Rb2Cd2AsBi (space group P4mm)
functional: PBEsol
unit cell volume: 191.0 Å³
number of atoms in the cell: 6

Ag2Au (space group P-3m1)
functional: r2SCAN
unit cell volume (Z = 1): 52.14 Å³

CuInSnTe4 (space group I-4)
functional: PBEsol
conventional cell volume: 439.6 Å³
number of atoms in the cell: 14

CsCuScS3 (space group Cmcm)
functional: r2SCAN+rVV10
unit cell volume: 571.0 Å³
number of formula units Z: 4

LiCH3Se3 (space group Pna2_1)
functional: r2SCAN+D3(BJ)
unit-cell volume: 662.0 Å³
number of formula units Z: 4

ordered In0.75Ga0.25As0.5Sb0.5 (space group Amm2)
functional: PET-MAD-S 1.6+D3(BJ) (machine-learned potential)
unit cell volume: 474.1 Å³
number of atoms in the cell: 16
volume per atom: 29.63 Å³

Ga3BN2P2 (space group P-4m2)
functional: LAK
conventional cell volume: 110.7 Å³
number of atoms in the cell: 8
volume per atom: 13.83 Å³

lead bismuth oxybromide (space group Cmcm)
functional: HSE06+D3
cell volume V (Z = 4): 394.0 Å³
volume per atom: 19.70 Å³

omega-phase titanium
functional: PBE
volume of the conventional unit cell (3 atoms): 51.45 Å³

CsHf12B27 (space group P6/mmm)
functional: r2SCAN
volume of the conventional unit cell (80 atoms): 857.6 Å³
volume per atom: 10.72 Å³

ScAuSb (space group F-43m)
functional: r2SCAN
unit-cell volume: 280.1 Å³
number of formula units Z: 4

CaSrPb2O6 (space group P4/mmm)
functional: PBEsol
unit cell volume: 148.6 Å³
number of formula units Z: 1